Calculated properties

| Formula | Symmetry | Functional | Result |
|---|---|---|---|
| MgHfO3 | Cmcm | DFT (r2SCAN) | field gradient Vzz (Hf) 14.8 ×10²¹ V/m²; field gradient's asymmetry (Hf) 0.42; quadrupole coupling size (Hf) 1209 MHz; highest NQR line (Hf) 254 MHz |
| Sr3Rh2Bi4 | C2/m | r2SCAN+rVV10 | field gradient Vzz (Rh) 2.59 ×10²¹ V/m²; field gradient's asymmetry (Rh) 0.38 |